With r2SCAN, we obtain for ordered Si$_{2.5}$Ge$_{0.5}$C$_{2}$ (Imm2, No. 44) (uniaxial strain ε = +2% along [100]) a longest distance from C to its first shell of neighbours of 1.952 Å and a mean transverse strain of -0.315 %.